At the r²SCAN level, Ca2PdPtGe4 [Amm2] shows a Vzz at the Pd nucleus of -3.78 ×10²¹ V/m², a Pd quadrupolar coupling constant CQ (absolute value) of 60.4 MHz and a highest nuclear quadrupole resonance frequency of palladium of 17.6 MHz.
According to r2SCAN+U, LaCrTeO6 [P-31c] has a stiffness matrix element C11 of 261 GPa, a stiffness matrix element C12 of 125 GPa, a stiffness matrix element C13 of 97.7 GPa, a stiffness matrix element C33 of 185 GPa, a stiffness matrix element C44 of 61.2 GPa and a stiffness matrix element C15 of 24.5 GPa.
According to r²SCAN, IrPdCuGa [No. 216] has a partial DOS of Ir 5d states at EF per eV and Ir atom of 0.64, a partial DOS of Pd 4d states at EF per eV and Pd atom of 0.25, a partial DOS of Cu 3d states at EF per eV and Cu atom of 0.17, a partial DOS of Ga 4s states at EF per eV and Ga atom of 0.022 and a partial DOS of Ga 4p states at EF per eV and Ga atom of 0.12.
According to r2SCAN+rVV10, cubic GaN(110) with a B1 CdO(100) overlayer has a work of separation of 1.07 J/m², a closest atomic contact across the interface of 2.01 angstrom and an interfacial dipole shift of -1.47 eV.
At the r²SCAN level, CuAu₆Ga₂ [No. 12] shows an unscreened free-electron (Drude) plasma energy of 7.24 eV, a minimum Drude plasma frequency over polarization directions of 6.96 eV, a plasmonic figure of merit −ε′/ε″ at 633 nm of 1.3, a solar absorptance of an opaque sample of 22 %, a visible light transmission (VLT) through a 10 nm film of 31 % and a hyperbolic bandwidth of 0.00 eV.
At the PBEsol on HSE06 bands + spin-orbit coupling level, Zr₂N₂O [No. 139] shows an orientation-averaged electron mobility at 300 K of 187.7 cm² V⁻¹ s⁻¹, a mobility of electrons within the basal plane at T = 300 K of 280.6 cm² V⁻¹ s⁻¹, a 300 K electron mobility along the crystallographic c-axis of 1.930 cm² V⁻¹ s⁻¹, an isotropically averaged hole mobility (T = 300 K) of 72.74 cm² V⁻¹ s⁻¹, a μh (⊥ c, 300 K) of 108.7 cm² V⁻¹ s⁻¹ and a μh (∥ c, 300 K) of 0.819 cm² V⁻¹ s⁻¹.
At the r2SCAN+rVV10 level, B₈O₃S₆ [No. 5] (spin polarization neglected) shows a modulus of rigidity of 30.8 GPa and an E of 74.8 GPa.
According to r²SCAN, Li₂ZnSnS₄ [No. 7] has a powder d_eff of 6.50 pm/V, a maximum SHG coefficient d for parallel pump and harmonic polarizations of 12.8 pm/V and a nonlinear optical Miller delta δM of 0.135 pm/V.
According to r²SCAN, ordered Mg₀.₅Cd₀.₅S [No. 8] (remark: signs depend on the cell's orientation) has a frequency-doubling coefficient d11 of -7.27 pm/V, a frequency-doubling coefficient d32 of 5.84 pm/V, a frequency-doubling coefficient d13 of 3.89 pm/V, a frequency-doubling coefficient d33 of -3.26 pm/V, a frequency-doubling coefficient d12 of 3.18 pm/V and a frequency-doubling coefficient d31 of -2.76 pm/V.
According to r²SCAN, Ho₃ScO₆ [No. 148] (at 600 kelvin) has a lattice contribution to the thermal conductivity along a within one grain of size 100 nm of 3.8 W/m-K, an intragrain lattice thermal conductivity along b for a grain size of 100 nm of 3.8 W/m-K and a lattice thermal conductivity along the c axis within a single 100 nm grain of 3.2 W/m-K.
According to HSE, Ag2CdZnF8 [P-1] has a maximum absolute local magnetic moment on Ag (atomic-sphere integration) of 0.63 μB.
According to r2SCAN+rVV10, trigonal BaSb₂O₆(112̄0) with a TiO₂(100) (P4₂/mnm) overlayer has a work of separation of 0.970 J/m², a closest atomic contact across the interface of 1.95 angstrom and an interfacial dipole shift of 1.49 eV.
According to r2SCAN+U shifted to the HSE06 gap, Rb₃MoF₈ [No. 36] has a refractive index n along [100] at λ = 589 nm of 1.58, a nb(589 nm) of 1.57 and a n (E ∥ c, λ = 589 nm) of 1.59.
At the HSE level, the (101̄1) facet of tribarium diarsenate (Ba₃(AsO₄)₂) [No. 166] (terminated by a half layer of Ba, with Ba and O beneath, from the bulk band edges) shows a surface electron affinity of -0.68 eV.
At the r²SCAN level, Ca₂MnNi₄As₃ [No. 115] shows a Fermi-level density of states of 0.54 per eV per atom.
According to GGA-PBEsol, aluminum-site gallium (GaAl) in CdAlAsSe [No. 160] (1-in-7 replacement) has a substitution energy E_sub of 0.37 eV.
At the TASK level, a neutral Sc vacancy (site 3 of 3) in Sc5AlN6 [Pmmm] (48-atom cell) (remark: doubtful: the moment doesn't fit the electron count, so bands are partly filled on this k-mesh) shows a total magnetic moment per cell of 1.224 μB and a largest atomic spin magnetic moment of 0.184 μB.
According to r²SCAN, VPd12 [Im-3] has a cell parameter a of 7.338 angstrom.
According to rVV10, VMo₂S₅Se [No. 156] (same cell size and shape as WMo₂S₅Se) has a lowest q = 0 optical phonon frequency ν_opt (minus sign if imaginary) of 21.48 1/cm.
At the r2SCAN+U level, Ca₃V₂O₇ [No. 8] shows a largest local spin moment inside an integration sphere of 0.77 μB and a ΔE (lowest non-altermagnetic order minus lowest altermagnetic order) of -4.7 meV per magnetic atom.
According to HSE, KAu(SeO₄)₂ [No. 12] has a calculated E_gap of 3.18 eV.
At the HSE level, NaSrHgBi [No. 216] shows a calculated E_gap of 0.61 eV.
According to r²SCAN, KNa3Cu2As2 [Pm] has a heat of formation of -0.44 eV/atom.
According to r2SCAN+rVV10, non-crystalline 69.4SiO₂–17.6Al₂O₃–12.9ZrO₂ (mol%) (remark: a learned potential made the glass; the cells have voids; this method failed its lab check; its conductivities tend to be low) has a harmonic (Allen-Feldman) thermal conductivity at 100 K of 0.404 W/m-K, a harmonic (Allen-Feldman) thermal conductivity at 150 K of 0.567 W/m-K, a harmonic (Allen-Feldman) thermal conductivity at 200 K of 0.682 W/m-K, a harmonic (Allen-Feldman) thermal conductivity at 250 K of 0.766 W/m-K, a harmonic (Allen-Feldman) thermal conductivity at 400 K of 0.917 W/m-K and a harmonic (Allen-Feldman) thermal conductivity at 500 K of 0.971 W/m-K.